DFT results

Q: What does r²SCAN give for orthorhombic Ga₃AlP₄ [Pmm2]?
A: The unit-cell volume is 162.5 Å³, the number of formula units Z is 1 and the volume per atom is 20.32 Å³.

Q: What does PET-MAD-S 1.6 (machine-learned potential) give for tetragonal Hf₂SiN₄ [I4̄2d]?
A: The unit-cell volume (28 atoms) is 341.1 Å³.

Q: What does r2SCAN+D3(BJ) give for Sb2Te3 [R-3m]?
A: The unit-cell volume (hexagonal axes, 30 atoms) is 943.5 Å³.

Q: What does PET-OMat-S (machine-learned potential) give for CaIrMnSi2 [I-4m2]?
A: The unit-cell volume (10 atoms) is 166.1 Å³.

Task: estimate the r²SCAN result for hexagonal Cs₂Pt₃Tl₅ [P6/mmm].
Answer: unit-cell volume (10 atoms) 419.4 Å³

Q: What does Stillinger-Weber (force field) give for orthorhombic Hg₂Cd₂SeSTe₂ [Pmm2]?
A: The unit-cell volume (16 atoms) is 478.3 Å³.

Task: estimate the PBE+U result for triclinic GdMoO₄Br [P1̄].
Answer: unit-cell volume 529.2 Å³ and number of atoms in the cell 28

Task: estimate the r2SCAN+rVV10 result for C32H32CuN2O10 [P-1].
Answer: unit-cell volume (77 atoms) 707.6 Å³

Q: What does PBEsol give for Li2YBiS4 [C2/m]?
A: The unit-cell volume (16 atoms) is 323.5 Å³.

Q: What does HSE06 give for orthorhombic BaCuSn₂ [Cmcm]?
A: The unit-cell volume is 441.0 Å³ and the number of atoms in the cell is 16.

Task: estimate the PBE result for hexagonal AgAl [P6̄m2].
Answer: unit-cell volume 33.83 Å³, number of formula units Z 1 and volume per atom 16.92 Å³

Task: estimate the optB88-vdW result for ε-indium monoselenide [P6̄m2].
Answer: unit-cell volume 242.8 Å³ and number of atoms in the cell 8